DFT results

[DFT-PBEsol] Mg6InAl in Amm2: unit cell volume = 344.5 Å³, number of formula units Z = 2